Q: What does r²SCAN give for titanium (space group Fm3̄m)?
A: The unit cell volume is 69.42 Å³, the number of atoms in the cell is 4 and the volume per atom is 17.35 Å³.

Task: estimate the r²SCAN result for ErAgSn (space group P6₃mc).
Answer: unit cell volume 139.1 Å³ and number of atoms in the cell 6

Task: estimate the HSE06+D3 result for Mg₁₂Ga₁₄Sn₂Se₂₁S₁₄ (space group P3̄).
Answer: unit cell volume (63 atoms) 1363 Å³ and volume per atom 21.64 Å³

Q: What does r2SCAN+rVV10 give for CsSrPSe₄ (space group P2₁/m)?
A: The conventional cell volume (14 atoms) is 441.3 Å³.

Task: estimate the r²SCAN result for Bi₄ZnO₉ (space group P2/c).
Answer: unit cell volume (28 atoms) 403.8 Å³

Task: estimate the HSE result for RbAlPH (space group P6₃mc).
Answer: conventional cell volume (8 atoms) 174.2 Å³ and volume per atom 21.78 Å³

Task: estimate the r2SCAN+rVV10 result for LiLa2Se3 (space group P-3m1).
Answer: unit cell volume (6 atoms) 158.3 Å³ and volume per atom 26.38 Å³

Task: estimate the PET-OMat-S (machine-learned potential) result for Fe₂PtNiSi₄ (space group Amm2).
Answer: unit-cell volume (16 atoms) 198.0 Å³